## VRb<sub>4</sub>S<sub>4</sub> (space group P4<sub>2</sub>/nmc)
r2SCAN+rVV10 results
valence band effective density of states N<sub>v</sub> at 300 K: 2.2e+20 cm^-3
E(VB) − E(VB−1) in the spin channel of the valence-band maximum: 0.00 eV
depth of the opposite-spin valence-band top below the VBM: 1.56 eV

## a-Ti<sub>19.6</sub>Ta<sub>10.1</sub>Ba<sub>2.9</sub>O<sub>67.4</sub>
r2SCAN results
remark: a learned potential made the glass
static k value: 23.716

## HfWMn2 (space group P4/mmm)
r2SCAN results
average atomic basin volume of hafnium from Bader analysis: 13.4 Å3
average atomic basin volume of tungsten from Bader analysis: 16.2 Å3
average atomic basin volume of manganese from Bader analysis: 13.7 Å3

## Fe<sub>2</sub>YGe<sub>2</sub> (space group I4/mmm), fixed YPt<sub>2</sub>Ge<sub>2</sub> cell
HSE06 results
calculated E<sub>g</sub>: 0.0 eV
observed: unstrained Fe2YGe2 (ThCr2Si2 type, I4/mmm): band gap = 0 eV (a metal, no gap)

## Cu<sub>2</sub>Mg<sub>2</sub>Ba<sub>3</sub>Sb<sub>4</sub> (space group P-3m1), electron carriers
HSE06 with spin–orbit coupling results
thermopower at 900 K for a doping level of 1e+19 cm⁻³: -403 μV K⁻¹
thermopower at 900 K for a doping level of 1e+20 cm⁻³: -328 μV K⁻¹
thermopower at 900 K for a doping level of 1e+21 cm⁻³: -145 μV K⁻¹

## HgCs<sub>2</sub>GeTe<sub>4</sub> (space group I-42m)
r2SCAN+rVV10 results
E<sub>form</sub>: -0.7 eV/atom

## (001)-oriented Sr<sub>2</sub>P<sub>6</sub>O<sub>17</sub> surface (space group P2<sub>1</sub>), outermost layer O, subsurface PO<sub>3</sub> (out of PO<sub>4</sub>), half a layer of P, O (out of PO<sub>4</sub>) and Sr, from the bulk band edges
HSE06 results
surface electron affinity χ: 1.3 eV

## C<sub>18</sub>H<sub>19</sub>NO (space group P-1)
HSE06 results
calculated minimum vertical gap between the valence and conduction bands: 4.11 eV
calculated band gap with SOC: 4.09 eV